Calculated properties

* RuSi₄P₄ (space group P1): r2SCAN Ru 4d orbital occupancy per atom 7.6, ruthenium 4d band centre (filled states only, valence band top at zero) -1.95 eV, Si 3p orbital occupancy per atom 2.5, P 3p orbital occupancy per atom 3.6, phosphorus 3p band centre (filled states only, valence band top at zero) -3.83 eV
* Al₁₂Pt₇Ca₂ (space group P6̄): r2SCAN hyperbolic spectral bandwidth Δ(ħω) 0.00 eV, average interband dielectric loss factor ε″ over the 800–2500 nm band 39
* Sn₄Pd₃MgBa₂ (space group P4̄m2): r2SCAN EFG Vzz (Ba) 4.84 ×10²¹ V/m², EFG asymmetry parameter η at the Ba site 0.39, Ba quadrupolar coupling magnitude 27.6 MHz, highest nuclear quadrupole resonance frequency of barium 14.2 MHz, EFG Vzz (Mg) -0.28 ×10²¹ V/m², EFG asymmetry parameter η at the Mg site 0.00
* Tl5Sn3Br12 (space group P-62m): r²SCAN+rVV10 bulk modulus 20 GPa